| Crystal | Symmetry | System | Functional | Result |
|---|---|---|---|---|
| hexagonal N2SiTi3 | P6_3/mmc | - | GGA-PBEsol | V/N 11.1 Å^3/atom |
| NbPt6Zn | P4/mmm | - | r²SCAN | wavelength of the reflectance dip 620 nm; reflectivity at the dip 57 % |
| monoclinic cesium indium plutonium chloride CsInPu2Cl8 | P2/m | - | r²SCAN+rVV10 | electron DOS effective mass 21 m_e; effective conduction band density of states (300 K) 2.4e+21 per cm³; separation between the lowest conduction band and the next one of the same spin 0.16 eV; density of states effective mass of holes 28 m_e; VB effective density of states at 300 K 3.7e+21 per cm³; energy offset ΔE to the next same-spin valence band 0.08 eV |
| GeTa2O6 | Cc | at 300 K | r²SCAN | κph ∥ a 4.1 W/mK; κph ∥ b 5.3 W/mK; κph ∥ c 6.9 W/mK |